Simulation summary

Task: estimate the r2SCAN+rVV10 result for W (110) [Im-3m] on top of CdTe (110) [F-43m].
Answer: smallest cross-interface atomic separation 2.78 Å and dipole-induced potential shift at the interface 0.93 eV

Q: What does GGA-PBEsol give for InGa3Al4N2P6 (Cm, monoclinic) (+3.6% shear strain between [100] and [010])?
A: The E_strained − E_unstrained is 2.597 meV per atom and the tangential stress is 1.239 GPa.

Q: What does r2SCAN+rVV10 give for Cs3Pb2Br3Cl4 (Immm, orthorhombic)?
A: The DOS effective mass md* of the conduction band is 0.92 m_0, the effective density of states in the conduction band at 300 K is 2.2e+19 cm^-3, the energy of the next conduction band above the lowest one is 0.16 eV, the effective hole mass is 0.35 m_0, the hole DOS mass mdh is 0.76 m_0 and the valence band effective density of states Nv at 300 K is 1.7e+19 cm^-3.

Task: estimate the r²SCAN result for Zr2IrGa8 (P4/mmm, tetragonal).
Answer: atomic volume 17 Å3/atom

Task: estimate the r2SCAN, from the Fermi surface result for ScSn (Cmcm, orthorhombic).
Answer: average unscreened plasma frequency 3.69 eV

Q: What does r2SCAN+rVV10 give for MnTaSe4 (P2/m)?
A: The net magnetization is 0.34 T and the electron spin polarisation at εF is 60 %.

Q: What does r²SCAN give for HfZr2Ni4Ge4 (Immm)?
A: The Hf 5d orbital occupancy per atom is 3.2, the band center ε_5d − EF of occupied Hf states is -2.79 eV, the Zr 4d orbital occupancy per atom is 3.1, the band center ε_4d − EF of occupied Zr states is -2.88 eV, the Ni 3d orbital occupancy per atom is 8.9 and the band center ε_3d − EF of occupied Ni states is -2.29 eV.

Q: What does r2SCAN+rVV10 give for PtSn5Se4 (I4/mmm, tetragonal)?
A: The 11 component of the elastic stiffness tensor in Voigt notation is 96.5 GPa, the 12 component of the elastic stiffness tensor in Voigt notation is 69.3 GPa, the 13 component of the elastic stiffness tensor in Voigt notation is 29.4 GPa, the 33 component of the elastic stiffness tensor in Voigt notation is 111 GPa, the 44 component of the elastic stiffness tensor in Voigt notation is 14.3 GPa and the 66 component of the elastic stiffness tensor in Voigt notation is 61.7 GPa.

Task: estimate the r2SCAN+rVV10 result for SrZrN2 (10-14) [R-3m] on top of Ca2Sn (100) [Pnma].
Answer: W_sep 0.874 J/m² and smallest cross-interface atomic separation 2.33 Å

Task: estimate the r2SCAN with HSE06 band edges result for Zn vacancy in MgZn2(AsO4)2 (P21/c) (in the growth that favours it most) (remark: further charges may be stable).
Answer: formation energy (charge +2, Fermi level at VBM) 2.18 eV, formation energy (charge +1, Fermi level at VBM) 3.10 eV, formation energy (charge 0, Fermi level at VBM) 4.13 eV, formation energy (charge -1, Fermi level at VBM) 5.39 eV and formation energy (charge -2, Fermi level at VBM) 7.72 eV

Task: estimate the r²SCAN result for Ta2VRu5 (Pbam).
Answer: Ta-5d N(EF) per eV per Ta atom 0.17, V-3d N(EF) per eV per V atom 0.32 and Ru-4d N(EF) per eV per Ru atom 0.36

Task: estimate the r²SCAN result for MgZnSeS (P3m1, trigonal) (remark: without LO-TO splitting).
Answer: maximum zone-center phonon frequency (no LO-TO splitting) 346 1/cm

Task: estimate the HSE06+SOC result for TlAlSe2 (I4/mcm, tetragonal).
Answer: undoped Seebeck coefficient at 600 K in the density-of-states scattering model -602 uV/K and undoped Seebeck coefficient at 900 K in the density-of-states scattering model -414 uV/K

Q: What does r2SCAN+rVV10 shifted to the HSE06 gap give for K3I2Br (Immm, orthorhombic)?
A: The long-wavelength index of refraction is 1.69, the ε_inf is 2.86, the refractive index n (λ = 589 nm) is 1.73, the long-wavelength Δn is 0.002, the birefringence at 589 nm is 0.002 and the Vd is 30.

Task: estimate the GGA-PBEsol result for Na2SnSTe2 (P3m1, trigonal).
Answer: lowest Γ-point phonon frequency excluding acoustic modes (imaginary reported as negative) 40.41 1/cm

Task: estimate the r2SCAN+rVV10 result for NaSrGaP2 (C2/m, monoclinic).
Answer: b-axis electron effective mass 0.13 m_0, electron effective mass at 14° from the normal to the bc plane 0.24 m_0 and me* at 14° from c 0.25 m_0